First-principles data

At the r2SCAN level, BaPtIn2 (space group Cmcm) shows a formation energy of -0.78 eV/atom.
At the PBEsol level, K2AlInSb2 (space group P2/m) (2/2 superlattice) shows a formation energy of -0.31 eV/atom.
At the r2SCAN level, Sr2Ni3RhGe4 (space group P-4m2) shows a formation energy of -0.55 eV/atom.
In the lab, HfPt (phase not stated) shows a formation enthalpy of -226.7 kJ/mol (crystal structure not reported). At the r2SCAN level, HfPt (space group P-3m1) (no spin) shows a formation energy of -1.05 eV/atom.
According to r2SCAN, CsMgBiBr6 (space group P-31c) has a formation energy of -1.54 eV/atom.
At the rVV10 level, Sb4AsPS4 (space group Cm) shows a formation energy of -0.26 eV/atom.
At the PBEsol level, Pt2SnGeO2 (space group Pc) (1/1 superlattice) shows a formation energy of -0.76 eV/atom.
At the HSE06 level, CaMgAu2 (space group R-3m) (remark: doubtful: it includes the strain energy of another functional's geometry) shows a formation energy of -0.64 eV/atom.
Measurements on Sb2O3 (Fd-3m) find a formation enthalpy of -1440.6 kJ/mol for Sb4O6 (cubic, 298 K). According to r²SCAN+rVV10, Sb2O3 (diantimony trioxide) (space group Fd-3m) has a formation energy of -1.45 eV/atom.
At the r2SCAN level, Cd2Sb2O7 (space group P21) shows a formation energy of -1.42 eV/atom.
According to r2SCAN, RhAs2O6 (space group C2/m) has a formation energy of -1.09 eV/atom.
At the SCAN+rVV10 level, Sb2B2PAs3 (space group Cm) (remark: doubtful: it includes the strain energy of another functional's geometry) shows a formation energy of 0.12 eV/atom.